[DFT (r2SCAN)] tetragonal TaBe2B2 in I4/mmm: cell volume V (10 atoms) = 86.00 Å³
[mBEEF] tetragonal MgIn2ZrN4 in I-42m: unit cell volume (16 atoms) = 237.6 Å³
[r²SCAN+rVV10] monoclinic AuIn31Te16Se32 in Cm: unit cell volume = 5363 Å³, number of formula units Z = 2, volume per atom = 33.52 Å³
[BEEF-vdW] ZrTiHfS6 in Cm: unit cell volume = 420.4 Å³, number of atoms in the cell = 18
[LAK] silicon: unit cell volume = 162.9 Å³, number of atoms in the cell = 8
[DFT (r2SCAN)] trigonal Mo2Si in P-31m: cell volume = 158.5 Å³, number of formula units Z = 3
[DFT (r2SCAN)] triclinic Hf3Zr3RuS in P1: conventional cell volume = 164.6 Å³, number of atoms in the cell = 8, volume per atom = 20.57 Å³
[DFT (PBEsol)] niobium: cell volume = 34.96 Å³, number of atoms in the cell = 2
[rigid-ion Morse (force field)] Sr4Zr3O10 in I4/mmm: unit-cell volume = 509.3 Å³, number of formula units Z = 2
[DFT (r2SCAN)] Fe7Ni5 in P4/mmm: conventional cell volume (12 atoms) = 135.6 Å³, volume per atom = 11.30 Å³
[CHGNet 0.3.0 (machine-learned potential)] tetragonal GeSiO4 in P-421m: conventional cell volume = 106.2 Å³, number of formula units Z = 2
[DFT-LDA] InGaO3 in R32: conventional cell volume (hexagonal axes) = 328.4 Å³, number of atoms in the cell = 30, volume per atom = 10.95 Å³
[DFT (PBEsol)] gamma-silicon nitride in Fd-3m: unit-cell volume = 464.6 Å³, number of formula units Z = 8, volume per atom = 8.296 Å³
[DFT (r2SCAN)] tetragonal MnAgAuGa in P-4m2: conventional cell volume = 130.7 Å³, number of atoms in the cell = 8
[DFT-LDA] RbKAu4P2 in I-4: unit cell volume = 467.4 Å³, number of atoms in the cell = 16, volume per atom = 29.21 Å³
[DFT (PBEsol)] wurtzite CdS in P63mc: unit cell volume = 99.27 Å³, number of formula units Z = 2
[DFT (r2SCAN)] trigonal CsRhCdH6 in P312: volume of the conventional unit cell = 134.6 Å³, number of atoms in the cell = 9
[TM] rhombohedral ScZrP2 in R-3m: unit-cell volume (hexagonal axes, Z = 3) = 218.7 Å³, volume per atom = 18.23 Å³
[PBE+D3(BJ)] trigonal NbMoSSe3 in P3m1: unit-cell volume = 118.6 Å³, number of formula units Z = 1
[DFT (r2SCAN)] MnNiP in Pnma: unit cell volume = 142.9 Å³, number of formula units Z = 4
[DFT (r2SCAN)] hexagonal NaZn4Sb3 in P63/mmc: volume of the unit cell = 398.7 Å³, number of atoms in the cell = 16, volume per atom = 24.92 Å³
[DFT (r2SCAN)] orthorhombic KCu5S3 in Cmcm: unit-cell volume = 646.9 Å³, number of formula units Z = 4
[DFT (r2SCAN)] trigonal K2Al2Sb2O7 in P-3m1: unit cell volume (13 atoms) = 222.7 Å³
[DFT (PBEsol)] trigonal Nb2Co8NiTa in P3m1: volume of the unit cell (12 atoms) = 140.8 Å³